Al4GaBa2Si3 (space group P-4m2, #115) by r²SCAN → field gradient Vzz (Ba) -0.96 ×10²¹ V/m², field gradient's asymmetry (Ba) 0.80, quadrupole coupling size (Ba) 5.47 MHz, highest NQR line (Ba) 3.01 MHz, field gradient Vzz (Ga) -7.20 ×10²¹ V/m², field gradient's asymmetry (Ga) 0.00
TaCuTe2 (space group P2_1/m, #11) by r²SCAN → volume 22 Å³ per atom
Sc4La5Si4 (space group I4/m, #87) by r²SCAN → formation energy -0.6 eV per atom
cesium strontium fluoride (CsSrF3) (space group Pm-3m, #221) by r²SCAN → mean Bader basin volume (Cs) 37.1 Å³, mean Bader basin volume (Sr) 16.4 Å³, mean Bader basin volume (F) 18.2 Å³
I41/a CaWO4(001) on I41/amd In2S3(001) by r²SCAN+rVV10 → work of separation 0.691 J/m², shortest distance across 2.25 Å, interface dipole -0.309 eV
titanium monoboride (TiB) (space group Pnma, #62), (110) surface, 8.1 Å thick film by HSE06 → calculated band gap 0.0 eV [measured: bulk TiB (Pnma): band gap 0 eV (a metal, no gap)]
AlZn2Sr5 (space group I4/mcm, #140) by r²SCAN → plasma frequency 2.33 eV, rms Fermi velocity 3.81 ×10⁵ m/s, resistivity times mean free path 35.7 ×10⁻¹⁶ Ω m², lowest plasma frequency 1.42 eV, highest plasma frequency 2.67 eV, resistivity times mean free path along best axis 27.6 ×10⁻¹⁶ Ω m²
monoclinic Ta6S(001) deposited on orthorhombic Y3GaO6(110) by r²SCAN+rVV10 (remark: this method failed a lab check: work of separation) → work of separation 2.35 J/m²
Ga5Ru6Mn (space group Cmmm, #65) by r²SCAN → net magnetic moment 0.0 μB per atom
Hf7ZrO16 (space group P1) by r²SCAN (remark: signs depend on the cell's orientation) → piezoelectric stress coefficient (e31) 0.01 C/m², piezoelectric stress coefficient (e32) 0.03 C/m², piezoelectric stress coefficient (e33) 0.01 C/m², piezoelectric stress coefficient (e34) 0.21 C/m², piezoelectric stress coefficient (e35) -0.20 C/m², piezoelectric stress coefficient (e36) -0.01 C/m²
SnGeSi4N8 (space group Pm, #6) by MACE-MPA-0 (machine-learned potential) → longitudinal speed of sound in a polycrystal 8.284 km/s, transverse speed of sound in a polycrystal 4.289 km/s, elastic Debye temperature 626.0 K
CuS2F (space group C222_1, #20) by r²SCAN+SOC (remark: The undoped crystal's own electrons and holes change the coefficient by 10 μV/K or more up to 10²¹ per cm³ at 300 K, up to 10²¹ at 600 K and up to 10²¹ at 900 K, and the second set's often at heavier doping and lower temperature too. Those values, of which some even have their sign reversed, hang on the overlap, and on giving electrons and holes the same relaxation time. r2SCAN can close a real gap. HSE06 gives these bands no gap) → undoped Seebeck coefficient (a, 300 K) -12 μV/K, undoped Seebeck coefficient (a, 600 K) -22 μV/K, undoped Seebeck coefficient (a, 900 K) -30 μV/K, undoped Seebeck coefficient (b, 300 K) 6 μV/K, undoped Seebeck coefficient (b, 600 K) 12 μV/K, undoped Seebeck coefficient (b, 900 K) 16 μV/K
CrRu2Ge (space group P4/mmm, #123) by r²SCAN → formation energy -0.2 eV per atom
Cs4IO5 (space group I4, #79) by r²SCAN+rVV10 shifted to the HSE06 gap → calculated onset above band gap 1.45 eV, onset of direct absorption at 10 per μm 3.56 eV, direct absorption at 589 nm 0.00 per μm, efficiency of an ideal solar cell 0.5 μm thick by direct absorption 1.8 %
Ba3Sb2O (space group Pbam, #55) by r²SCAN → formation energy -1.8 eV per atom
Sn2Ni4LaCa (space group P-6m2, #187) by r²SCAN → elastic constant (C11) 169 GPa, elastic constant (C12) 75.7 GPa, elastic constant (C13) 34.3 GPa, elastic constant (C33) 87.9 GPa, elastic constant (C44) 21.7 GPa
Ag2Cu4Ni3Sn3 (space group P3m1) by PET-OMat-S (machine-learned potential) → shear modulus (Hill average) 21.01 GPa, Young's modulus (Hill average) 59.44 GPa, elastic constant C11 182.6 GPa, elastic constant C12 94.52 GPa, elastic constant C13 78.63 GPa, elastic constant C33 176.4 GPa
ThLa4P5 (space group I4/m, #87) by r²SCAN+rVV10 → states at the Fermi level per eV per atom of its element (La 5d) 0.32, states at the Fermi level per eV per atom of its element (La 4f) 0.039, states at the Fermi level per eV per atom of its element (Th 6d) 0.30, states at the Fermi level per eV per atom of its element (Th 5f) 0.12, states at the Fermi level per eV per atom of its element (P 3p) 0.063
Cr2SrP2 (space group I4/mmm, #139) by r²SCAN → percent change of axes for 1 percent of volume (a) 0.29, percent change of axes for 1 percent of volume (c) 0.41
Sr3Cs4F10 (space group I4/mmm, #139) by r²SCAN → r2SCAN gap without the coupling 6.74 eV
Hf3Ge2 (space group P4/mbm, #127), [001]–[110] shear strain: +2.25% by MS1 → density of states within about 0.2 eV of the Fermi level 0.701 states/eV per atom
RuAg4O5 (space group I4/m, #87) by r²SCAN → calculated band gap 0.0 eV
YNi2Ga2C (space group P4/mmm) by MACE-MPA-0 (machine-learned potential) → lowest optical phonon at the zone centre (negative if imaginary) 60.72 cm⁻¹
Ba2AlNbO6 (space group Fm-3m), N on O's site by DD-RSH-CAM → transition level above valence band (+1/0) 2.30 eV, transition level below conduction band (+1/0) 3.26 eV, transition level above valence band (0/-1) 2.37 eV, transition level below conduction band (0/-1) 3.19 eV